Ba₃In₂O₄S₂ (I4/mmm, no. 139) by r²SCAN -> hole mass (in the ab plane) 0.65 m_e
Y₃Ag₃TeS₈ (R-3m, no. 166) by r²SCAN -> hole mass (in the ab plane) 0.63 m_e, hole mass (along c) 0.61 m_e
C22H28CoN2O10 (P-1) by r2SCAN+rVV10 -> hole mass (along a) 13 m_e
PON₃F₂ (P-1, no. 2) by r2SCAN+rVV10 -> hole mass (at 5° from b) 4.3 m_e, hole mass (at 5° from a) 9.3 m_e